* CoCu<sub>3</sub>Al<sub>4</sub> (space group #123): DFT-HSE06 magnetic moment per atom 0.10 μB/atom
* Yb<sub>2</sub>Zr<sub>4</sub>O<sub>11</sub> (space group #8): DFT-r2SCAN magnetic moment per atom 0.00 μB/atom
* Rb<sub>3</sub>Co(NO<sub>3</sub>)Cl<sub>4</sub> (space group #62): r²SCAN+U magnetic moment per atom 0.00 μB/atom
* GdAsO<sub>4</sub> (space group #141), [110], [001] shear strain component = +3.38%: DFT-HSE06 magnetic moment per atom 1.17 μB/atom
* NiCoMoS<sub>4</sub> (space group #6): r²SCAN+rVV10 (remark: the magnetic order is undecided) magnetic moment per atom 0.08 μB/atom
* LiEuYSe3 (space group C2/m): DFT-r2SCAN magnetic moment per atom 0.00 μB/atom
* ordered Ba<sub>0.2</sub>Sr<sub>0.8</sub>O (space group #12): r²SCANh magnetic moment per atom 0.00 μB/atom
* Mn4(PO4)3 (space group P-1): r²SCAN+U magnetic moment per atom 0.00 μB/atom